DFT results

Formula; Symmetry; System; Functional; Result
Gd3YO6; R-3, rhombohedral; -; r2SCAN meta-GGA; magnetic moment 0.00 μB/atom
CaMg2AsSb; P3m1, trigonal; (11-20) facet, film thickness 6.7 Å; HSE06 hybrid DFT; "mean distance to the nearest neighbour 2.753 Å; distance between the film's outermost nuclei 5.040 Å; shortest distance between two atoms 2.604 Å"
La2Rh2Zn; -; (001) film, about 12 Å thick (on the ordered crystal's own axes), with Pt for the outermost Rh; optPBE-vdW; work function 3.87 eV
Sc2Ru2Al; Immm, orthorhombic; -; r2SCAN meta-GGA; volume 17.6 Å³/atom